First-principles data

| Compound | Symmetry | System | Functional | Lattice thermal conductivity along the a axis within a single 100 nm grain [W/m-K] | κ$_{L}$ along b in a single 100 nm grain [W/m-K] | Intragranular κ$_{lat}$ along the c axis (grain size 100 nm) [W/m-K] |
|---|---|---|---|---|---|---|
| GdV(PO4)2 | C2 | at 300 K | r²SCAN+U | 2.1 | 3.2 | 2.1 |
| RhPTe | Pbca | at 300 kelvin | r2SCAN | 9.5 | 10 | 7.6 |